Simulation summary

crystal & space group & method & computed TB-mBJ direct–fundamental bandgap difference ΔE$_g$ [eV] \\
\hline
Cu$_2$GaAlTe$_4$ & I-4 & mBJ & 0.18 \\
Cr$_2$Ta$_2$O$_{11}$ & R-3m & mBJ & 0.00 \\